Computed values

According to r2SCAN meta-GGA, cubic MoSBr [F-43m, No. 216] has a unit cell volume of 1007 Å³, a number of formula units Z of 16 and a volume per atom of 20.98 Å³.
According to r²SCAN+U, triclinic Fe₃O₅ [P-1, No. 2] has a unit cell volume of 164.6 Å³ and a number of atoms in the cell of 16.
At the DFT-LDA level, CuH2 [P42/mnm] shows a unit cell volume of 41.87 Å³ and a number of atoms in the cell of 6.
At the HSE03 level, A15 Nb3Pt [Pm-3n] shows a unit cell volume (Z = 2) of 137.1 Å³ and a volume per atom of 17.13 Å³.
According to PET-OMat-S (machine-learned potential), PuCo3C [Pm-3m] has a unit cell volume of 60.99 Å³ and a number of formula units Z of 1.
At the r2SCAN meta-GGA level, orthorhombic Hf₂Sc₃Sb₃ [Cmcm, No. 63] shows a unit cell volume of 778.6 Å³, a number of formula units Z of 4 and a volume per atom of 24.33 Å³.
At the DFT (PBE) level, wurtzite InAs shows a unit cell volume (4 atoms) of 118.5 Å³ and a volume per atom of 29.63 Å³.
At the r2SCAN meta-GGA level, rhombohedral Pd₈Zr₉N₆ [R32, No. 155] shows a unit cell volume (hexagonal axes, 69 atoms) of 1002 Å³.
At the rVV10 level, trigonal ReMo₂S₄Se₂ [P3m1, No. 156] shows a unit cell volume (Z = 1) of 176.0 Å³.
At the DFT (PBE) level, hexagonal MgGd₆Sb₂ [P-62m, No. 189] shows a unit cell volume of 271.3 Å³ and a number of atoms in the cell of 9.
At the DFT (PBEsol) level, tetragonal Nb₂TlCsO₇ [P4/mmm, No. 123] shows a unit cell volume of 169.3 Å³ and a number of formula units Z of 1.
According to GFN1-xTB (tight binding), rhombohedral Sn₂GeSi [R3m, No. 160] has a unit cell volume (hexagonal axes) of 334.9 Å³ and a number of formula units Z of 3.